First-principles data

Formula	Symmetry	System	Theory	Remark	Result
Y4SbTe2Se	P2/m, no. 10	-	r2SCAN+rVV10	-	unscreened plasma energy of the conduction electrons 3.67 eV; smallest eigenvalue of the unscreened plasma frequency tensor 3.15 eV; first (lowest) plasmon energy 15.77 eV; total solar absorptance of an opaque surface 55 %; visible light transmittance of a 10 nm film 63 %; width of the photon-energy range with hyperbolic dispersion 0.00 eV
Ta3O2	P4/mmm, no. 123	-	r²SCAN	-	shear modulus G 123 GPa; Young's modulus (Y) 315 GPa
MoPd3Te2Se6	P1	-	r²SCAN	-	density of electronic states g(E) within roughly 0.4 eV on either side of the Fermi level 0.497 states/eV per atom
Mg(BF4)F(110) surface	C2/c, no. 15	a half-occupied layer of F termination above B, a half-occupied layer of F and 2 F, from the bulk band edges	HSE06	-	E_vac − E_VBM 12.12 eV
NaLiCe2S4	Imma	-	r²SCAN	-	Vzz(Na) 0.043 ×10²¹ V/m²; sodium electric field gradient (EFG) asymmetry parameter 0.54; absolute value of the nuclear quadrupole coupling constant of sodium 0.108 MHz; Na NQR frequency ν_NQR (highest line) 0.057 MHz; Vzz(Li) -0.005 ×10²¹ V/m²; lithium electric field gradient (EFG) asymmetry parameter 0.33
FeP4	C2221	-	r²SCAN	-	max. polar LO freq. 527 cm⁻¹
ScGa5Al	P4/mmm	-	r²SCAN	-	mean Bader effective charge QB of Sc 1.46 e; mean Bader effective charge QB of Ga -0.59 e; mean Bader effective charge QB of Al 1.47 e
VMo5Si2	P-4m2, no. 115	-	r²SCAN	-	mean Bader effective charge QB of V 0.89 e; mean Bader effective charge QB of Mo 0.11 e; mean Bader effective charge QB of Si -0.72 e
Co2V2O5(SeO3)2	P2_1/m, no. 11	-	r2SCAN+U	-	elastic stiffness constant C44 45.0 GPa; elastic stiffness constant C55 33.5 GPa; elastic stiffness constant C66 43.2 GPa; elastic stiffness constant C15 1.9 GPa; elastic stiffness constant C25 9.6 GPa; elastic stiffness constant C35 -3.0 GPa
Ti3Sn5S12	Pm, no. 6	-	r2SCAN+rVV10	-	energy above hull (E_hull) 7 meV atom⁻¹; crystal binding energy relative to isolated atoms 4.41 eV/atom; density ρ 4.22 g/cc; formation energy with SOC -0.957 eV/atom
hurlbutite (CaBe2(PO4)2)	-	-	r²SCAN	-	elastic stiffness constant C44 72.5 GPa; elastic stiffness constant C55 51.1 GPa; elastic stiffness constant C66 59.1 GPa; elastic stiffness constant C15 -4.2 GPa; elastic stiffness constant C25 -5.9 GPa; elastic stiffness constant C35 5.7 GPa
La5PAs4(100) surface	Immm, no. 71	thickness t = 6.5 Å	HSE06	doubtful: it includes the strain energy of another functional's geometry	surface formation energy 1.32 J m⁻²
L12 Pt3Ag	Pm-3m, no. 221	-	r²SCAN	-	calculated bandgap 0.00 eV
Nb5Si3	Fmmm, no. 69	point defect Y_Nb (site 3 of 3), 1/20 substitution	LDA	-	density of electronic states g(E) within roughly 0.4 eV on either side of the Fermi level 0.417 states/eV per atom
Au2P3	C2/m, no. 12	holes	HSE06 + spin-orbit coupling	-	Seebeck coefficient (1e+18 cm⁻³ doping, 900 K) -12 μV K⁻¹; Seebeck coefficient (1e+19 cm⁻³ doping, 900 K) 6 μV K⁻¹; Seebeck coefficient (1e+20 cm⁻³ doping, 900 K) 118 μV K⁻¹; Seebeck coefficient (1e+21 cm⁻³ doping, 900 K) 65 μV K⁻¹
BaCdZnBi2	Cmc2_1, no. 36	-	r²SCAN	-	density ρ 7.615 g/cc; mean distance to the closest neighbouring atom 3.004 Å; a-axis lattice constant 4.592 Å; b-axis lattice constant 19.24 Å; c 7.238 Å; mean Cd-site bond distance (CN = 7) 3.233 Å
ZnInGaO4	R3m, no. 160	holes	r2SCAN + spin-orbit coupling	-	Seebeck coefficient (1e+18 cm⁻³ doping, 300 K) 656 μV K⁻¹; Seebeck coefficient (1e+19 cm⁻³ doping, 300 K) 458 μV K⁻¹; Seebeck coefficient (1e+20 cm⁻³ doping, 300 K) 265 μV K⁻¹; Seebeck coefficient (1e+21 cm⁻³ doping, 300 K) 95 μV K⁻¹
K4SnGeSe6	P1, no. 1	-	r2SCAN+rVV10	-	ΔHf -1.02 eV/atom
Ti3Nb3Ir2	R32, no. 155	-	r²SCAN	-	ΔHf -0.58 eV/atom
Si0.75Ge0.25/Ge heterojunction, pseudomorphic on Si(001)	-	-	HSE06 + spin-orbit coupling	-	conduction band offset of Ge with respect to Si0.75Ge0.25 0.316 eV; valence band offset of Si0.75Ge0.25 with respect to Ge -0.796 eV; calculated band gap of Si0.75Ge0.25 0.935 eV; calculated band gap of Ge 0.455 eV
SnSi5C6	C222, no. 21	-	r²SCAN	-	calculated minimum direct band gap 1.854 eV
Y3Fe2Ge7	Cmmm, no. 65	-	r²SCAN	-	ΔHf -0.48 eV/atom
Tm3PbC(210) surface	Pm-3m, no. 221	-	r²SCAN	-	surface formation energy 1.43 J m⁻²
Chevrel-phase PrMo6S8	-	-	r²SCAN	-	absorption cross section per unit volume of a small sphere in water from 400 to 700 nm 7.5 μm²/μm³; absorption cross section per unit volume of a small sphere in water from 700 to 1350 nm 1.2 μm²/μm³